PtAg5 (P-62m) | BEEF-vdW | unit cell volume (Z = 1): 108.1 Å³
Ta2TiCN2 (Pm) | MACE-MPA-0 (machine-learned potential) | unit cell volume: 68.20 Å³ | number of atoms in the cell: 6